| formula | symmetry | method | result |
|---|---|---|---|
| monoclinic MnMoGa2 | No. 11 | DFT (PBE) | cell volume V 117.3 Å³; number of atoms in the cell 8; volume per atom 14.66 Å³ |
| monoclinic Sn2TaSe4Te2 | No. 12 | HSE06+D3(BJ) | cell volume V (Z = 2) 459.0 Å³ |
| HZnOF | Pmn21 | DFT (PBEsol) | cell volume V (8 atoms) 71.89 Å³ |
| monoclinic Gd7Sc8RhO16 | No. 12 | DFT (r2SCAN) | cell volume V 1092 Å³; number of atoms in the cell 64; volume per atom 17.07 Å³ |
| orthorhombic LiNiVO4 | No. 74 | r²SCAN+U | cell volume V 275.0 Å³; number of formula units Z 4 |
| CsCl-type MgPd | No. 221 | LAK | cell volume V 32.95 Å³; number of atoms in the cell 2; volume per atom 16.47 Å³ |
| trigonal PdAu2InBi | No. 156 | DFT (PBEsol) | cell volume V (Z = 2) 238.4 Å³; volume per atom 23.84 Å³ |
| zinc-blende CdS | No. 216 | SCAN | cell volume V 202.0 Å³; number of formula units Z 4; volume per atom 25.26 Å³ |
| monoclinic Al2InGa5As7Sb | No. 6 | DFT (PBEsol) | cell volume V 389.3 Å³; number of atoms in the cell 16 |
| ferroelectric orthorhombic ZrO2 | - | rigid-ion Morse (force field) | cell volume V (12 atoms) 136.9 Å³ |
| cubic Ag3AsO4 | No. 218 | DFT (PBEsol) | cell volume V 226.1 Å³; number of formula units Z 2 |
| monoclinic W2MoSe4Te2 | No. 8 | HSE06+D3 | cell volume V 392.9 Å³; number of formula units Z 2 |
| hexagonal V2TiSe4Te2 | No. 187 | rev-vdW-DF2 | cell volume V (Z = 1) 203.3 Å³ |
| orthorhombic HfGe2SiO8 | No. 21 | DFT (PBE) | cell volume V (24 atoms) 266.5 Å³; volume per atom 11.10 Å³ |
| orthorhombic GdScS3 | No. 62 | PBE+D3 | cell volume V (20 atoms) 416.2 Å³ |
| hexagonal WSTe | No. 187 | r²SCAN+rVV10 | cell volume V (6 atoms) 129.6 Å³ |
| tetragonal Y5Pd2Pt | No. 140 | DFT (r2SCAN) | cell volume V (Z = 4) 783.7 Å³; volume per atom 24.49 Å³ |
| Rb2AlF6 | P-3m1 | BEEF-vdW | cell volume V (9 atoms) 155.6 Å³; volume per atom 17.29 Å³ |
| triclinic Ir2VO7 | No. 2 | r²SCAN+rVV10 | cell volume V 207.6 Å³; number of atoms in the cell 20 |
| hexagonal Hf2InB | No. 194 | DFT (r2SCAN) | cell volume V 151.8 Å³; number of atoms in the cell 8 |
| CuPt-ordered InGaSb2 | No. 160 | optB86b-vdW | cell volume V (hexagonal axes) 389.0 Å³; number of atoms in the cell 12 |
| rhombohedral CaGa2As2 | No. 166 | r²SCAN+rVV10 | cell volume V (hexagonal axes, Z = 3) 339.6 Å³ |
| Na4AsF | R-3m | DFT (PBEsol) | cell volume V (hexagonal axes, 18 atoms) 364.9 Å³; volume per atom 20.27 Å³ |
| rhombohedral CuCrO2 | No. 166 | optB88-vdW | cell volume V (hexagonal axes) 131.3 Å³; number of formula units Z 3; volume per atom 10.94 Å³ |
| orthorhombic MgGaAlO4 | No. 74 | DFT (r2SCAN) | cell volume V 277.2 Å³; number of atoms in the cell 28; volume per atom 9.900 Å³ |
| tetragonal TiSiC2 | No. 115 | hybrid DFT (HSE06) | cell volume V 46.60 Å³; number of atoms in the cell 4; volume per atom 11.65 Å³ |
| triclinic Ba7La16Cu4CoPt4O40 | No. 1 | hybrid DFT (HSE06) | cell volume V (Z = 1) 1115 Å³; volume per atom 15.49 Å³ |
| rhombohedral In2Ga2NSb3 | No. 166 | DFT (LDA) | cell volume V (hexagonal axes, Z = 3) 502.9 Å³ |
| γ-FeSi2 | - | DFT (r2SCAN) | cell volume V (12 atoms) 154.9 Å³; volume per atom 12.91 Å³ |
| orthorhombic SnGe2O6 | No. 21 | rigid-ion Morse (force field) | cell volume V 345.7 Å³; number of atoms in the cell 18 |
| tetragonal TaTiRu4Rh2 | No. 123 | DFT (r2SCAN) | cell volume V (Z = 1) 113.8 Å³ |
| tetragonal ScZrN2 | No. 129 | DFT (r2SCAN) | cell volume V (8 atoms) 93.68 Å³ |